Task: estimate the PBE+D3 result for Ba3Dy2P4S16 (#60).
Answer: cell volume V 2419 Å³, number of atoms in the cell 100 and volume per atom 24.19 Å³

Task: estimate the r2SCAN+rVV10 result for NiTaTe5 (Cmcm).
Answer: cell volume V (Z = 4) 747.6 Å³ and volume per atom 26.70 Å³

Q: What does PBE+U give for Pr3CdC (#221)?
A: The cell volume V is 137.0 Å³ and the number of atoms in the cell is 5.

Task: estimate the r2SCAN+rVV10 result for SrScZn3 (#166).
Answer: cell volume V (hexagonal axes) 697.8 Å³ and number of formula units Z 6

Q: What does r²SCAN give for SrLa5Ga5HfO18 (#143)?
A: The cell volume V (Z = 1) is 363.6 Å³ and the volume per atom is 12.12 Å³.

Q: What does r2SCAN+rVV10 give for CaLa2Bi2 (#127)?
A: The cell volume V is 337.7 Å³, the number of formula units Z is 2 and the volume per atom is 33.77 Å³.

Q: What does GGA-PBEsol give for Zr3SiB (#63)?
A: The cell volume V (20 atoms) is 349.4 Å³.

Q: What does r2SCAN+rVV10 give for CsH2Br3 (C2/c)?
A: The cell volume V is 651.1 Å³, the number of atoms in the cell is 24 and the volume per atom is 27.13 Å³.

Q: What does GGA-PBEsol give for In5AlP5Sb (Pmm2)?
A: The cell volume V is 309.7 Å³, the number of formula units Z is 1 and the volume per atom is 25.81 Å³.

Task: estimate the r²SCAN result for NiAl2 (#189).
Answer: cell volume V 118.0 Å³ and number of atoms in the cell 9

Q: What does HSE give for SrAg2GeS4 (#121)?
A: The cell volume V is 364.2 Å³ and the number of formula units Z is 2.

Q: What does GGA-PBEsol give for ZrTi2Ge (Cmcm)?
A: The cell volume V is 279.0 Å³ and the number of atoms in the cell is 16.

Task: estimate the GGA-PBEsol result for CsSrAlI6 (#149).
Answer: cell volume V (Z = 1) 440.8 Å³

Q: What does HSE give for LaYO3 (#12)?
A: The cell volume V is 299.7 Å³ and the number of formula units Z is 4.

Q: What does r2SCAN+rVV10 give for TlIBr (#52)?
A: The cell volume V is 940.8 Å³, the number of formula units Z is 8 and the volume per atom is 39.20 Å³.

Q: What does GGA-PBEsol give for IrF3 (R-3c)?
A: The cell volume V (hexagonal axes, 24 atoms) is 290.4 Å³.